{"formula": "FeRu₃O₆", "sg": "Cmmm", "xc": "r²SCAN+U", "remark": "metallic, and in good metals electrons carry most of the heat", "Pugh's ductility index (B/G)": 3.08, "longitudinal sound velocity vL [km/s]": 6.60, "speed of sound (transverse waves) [km/s]": 3.14, "average sound speed v_avg [km/s]": 3.53, "TD [K]": 472, "minimum lattice thermal conductivity [W m-1 K-1]": 1.4}
{"formula": "Bi2AsSe", "sg": "C2/m", "xc": "GGA-PBEsol", "near-Fermi-level density of states (DOS, window half-width ≈ 0.4 eV) [states/eV per atom]": 0.457}
{"formula": "ordered Cd₀.₂Zn₀.₈Se", "sg": "R3m", "case": "Nd substitutional on Cd (Nd(Cd)), under the most favorable growth conditions for the defect", "xc": "r²SCAN with HSE06 band edges", "formation energy (EF = Eg/2) [eV]": 1.01}
{"formula": "TiO", "sg": "P-62m", "case": "+4.5% biaxial strain in the (0001) plane, other dimensions held", "xc": "r²SCAN", "frequency of the lowest Γ-point optical mode (negative values denote imaginary frequencies) [1/cm]": 237.9}
{"formula": "K4Nb8SiO18(PO4)4", "sg": "P-4m2", "case": "Ba on K's site, site 1a at 0 0 0", "xc": "HSE06", "remark": "By its imaginary polar vibration the perfect crystal would distort at 0 K, and these numbers are for the undistorted form", "transition level ε(+/0) measured from the VBM [eV]": 3.48, "transition level ε(+/0) measured down from the CBM [eV]": 0.00}
{"formula": "NiO", "sg": "P4₂/mmc", "xc": "WC", "frequency of the lowest Γ-point optical mode (negative values denote imaginary frequencies) [1/cm]": 204.0}
{"formula": "WIr4Pb", "sg": "I4/mmm", "xc": "r²SCAN", "ΔEf [eV atom⁻¹]": -0.13}
{"formula": "ZnRh₂Te₄", "sg": "Fd-3m", "xc": "r²SCAN+rVV10", "rms atomic displacement of zinc per Cartesian direction at 0 K [Å]": 0.048, "rms atomic displacement of rhodium per Cartesian direction at 0 K [Å]": 0.034, "rms atomic displacement of tellurium per Cartesian direction at 0 K [Å]": 0.034}
{"formula": "Zr₂BiP", "sg": "R3m", "xc": "r²SCAN", "principal EFG component Vzz at the Bi site [×10²¹ V/m²]": -9.85, "asymmetry parameter of the electric field gradient at Bi": 0.00, "abs(CQ) for Bi [MHz]": 101, "highest Bi NQR frequency [MHz]": 16.8, "principal EFG component Vzz at the P site [×10²¹ V/m²]": 0.39, "asymmetry parameter of the electric field gradient at P": 0.00}
{"formula": "A15 Cr₃Ge", "case": "dilute C substitutional on Ge (C(Ge))", "xc": "r²SCAN", "solution enthalpy at the solid solubility limit [eV]": 3.25, "ΔV [Å³ per solute atom]": -4.4, "impurity moment μ_imp [Bohr magnetons]": 0.1}
{"formula": "tetragonal TeO₂(101) on an orthorhombic AlTaO₄(010) substrate", "xc": "r²SCAN+rVV10", "interface separation energy [J/m^2]": 1.15, "shortest distance across the interface [Å]": 1.85, "potential step due to the interface dipole [eV]": -0.57}
{"formula": "zinc blende InP", "sg": "F-43m", "case": "complex formed by a H interstitial and a Sn substitutional on In (Hᵢ–Sn(In))", "xc": "HSE06", "metastable transition level ε(2+/+) measured from the VBM [eV]": 1.05, "metastable transition level ε(2+/+) measured down from the CBM [eV]": 0.30, "metastable transition level ε(+/0) measured from the VBM [eV]": 0.45, "metastable transition level ε(+/0) measured down from the CBM [eV]": 0.90}
{"formula": "Hf3SnO8", "sg": "P2", "case": "N on O's site, site 2e at 0.23 0.92 0.33", "xc": "r²SCAN with HSE06 band edges", "transition level ε(+/0) measured from the VBM [eV]": 1.32, "transition level ε(+/0) measured down from the CBM [eV]": 4.19, "transition level ε(0/-) measured from the VBM [eV]": 2.51, "transition level ε(0/-) measured down from the CBM [eV]": 3.00}
{"formula": "C₂₆H₃₈N₄O₈P₂", "sg": "P-1", "xc": "r²SCAN+rVV10", "Bader volume averaged over C sites [Å³]": 10.0, "Bader volume averaged over H sites [Å³]": 5.1, "Bader volume averaged over P sites [Å³]": 3.5, "Bader volume averaged over O sites [Å³]": 18.4, "Bader volume averaged over N sites [Å³]": 12.2}
{"formula": "SrAg2SnS4", "sg": "I222", "xc": "r²SCAN", "Kurtz–Perry effective second-harmonic generation coefficient dKP [pm/V]": 4.54, "maximum second-order NLO coefficient d for co-polarized fundamental and SH waves [pm/V]": 6.20, "nonlinear optical Miller delta δM [pm/V]": 0.032}
{"formula": "MgZnHfO₄", "sg": "Imma", "xc": "r²SCAN", "C11 [GPa]": 232, "C12 [GPa]": 81.7, "C13 [GPa]": 117, "C22 [GPa]": 345, "C23 [GPa]": 117, "C33 [GPa]": 215}